Computed values

| formula | space group | case | functional | result |
|---|---|---|---|---|
| ordered Cd0.5Hg0.5Te | I-42d | - | PET-OMAD-S (machine-learned potential) | lowest optical phonon at the zone centre (negative if imaginary) 15.23 cm⁻¹ |
| Ag4ZnCuAl2 | Cmmm | - | r²SCAN | lowest optical phonon at the zone centre (negative if imaginary) 20.47 cm⁻¹ |
| Cu2Al | Cmmm | - | PET-OMAD-S (machine-learned potential) | lowest optical phonon at the zone centre (negative if imaginary) 108.3 cm⁻¹ |
| NaLi2BiBr6 | R-3 | (0001) biaxial strain, ε = +1.5% | r²SCAN | lowest optical phonon at the zone centre (negative if imaginary) 41.79 cm⁻¹; mean electronic relative permittivity 3.500; long-wavelength refractive index (mean over directions) 1.871; birefringence (extraordinary less ordinary index) -0.171 |
| LaCuC2 | Amm2 | - | PET-OMat-S (machine-learned potential) | lowest optical phonon at the zone centre (negative if imaginary) 135.8 cm⁻¹ |
| Mg2C3 | C2/m | - | r²SCAN | lowest optical phonon at the zone centre (negative if imaginary) 232.3 cm⁻¹ |
| MgVRh2 | P4/mmm | - | r²SCAN | lowest optical phonon at the zone centre (negative if imaginary) 100.5 cm⁻¹ |
| TaPd2Ni | P4/mmm | -3.6% biaxial strain in the (001) plane, other dimensions held | GGA-PBEsol | lowest optical phonon at the zone centre (negative if imaginary) 131.5 cm⁻¹ |
| WPt4Cu3 | I4/mmm | - | PET-OMat-S (machine-learned potential) | lowest optical phonon at the zone centre (negative if imaginary) 75.14 cm⁻¹ |
| Y2Cu2O5 | P42/m | - | PET-OMat-S (machine-learned potential) | lowest optical phonon at the zone centre (negative if imaginary) 96.59 cm⁻¹ |
| MgLaNi2P2 | P-3m1 | - | r²SCAN | lowest optical phonon at the zone centre (negative if imaginary) 109.6 cm⁻¹ |
| ordered AlP0.5As0.5 | P3m1 | (0001) biaxial strain, ε = +1.2% | GGA-PBEsol | lowest optical phonon at the zone centre (negative if imaginary) 83.56 cm⁻¹; mean lattice thermal conductivity at 300 K 44.67 W/(m K); lattice thermal conductivity across the c axis at 300 K 50.18 W/(m K); lattice thermal conductivity along the c axis at 300 K 33.65 W/(m K); mean lattice thermal conductivity at 300 K with a single isotope of each element 44.67 W/(m K) |